Computed values

Q: What does r2SCAN+U and PBEsol+U give for trigonal SrFeIrO₆ (#149)?
A: The ω_LO,max is 653 1/cm.

Task: estimate the r²SCAN result for TiTaMoRu (P4mm).
Answer: DOS at the Fermi level 0.76 per eV per atom

Q: What does r²SCAN give for monoclinic CaGeSiO₅ (#15)?
A: The centroid of the Ca-projected phonon DOS is 225 1/cm, the centroid of the Ge-projected phonon DOS is 281 1/cm, the centroid of the Si-projected phonon DOS is 591 1/cm and the centroid of the O-projected phonon DOS is 509 1/cm.

Q: What does r²SCAN give for Mg5Co (P4/mmm)?
A: The heat of formation is 0.13 eV atom⁻¹.